HSE06+D3 gives Se2S (P21) ((001) plane strained biaxially by -3.6%, remaining dimensions unchanged) a theoretical min. direct gap of 2.464 eV, a m_h* (harmonic average over directions) of 1.134 m0, a strain-induced change in total energy of 3.683 meV atom⁻¹ and an average in-plane stress (tensile positive) of -0.546 GPa.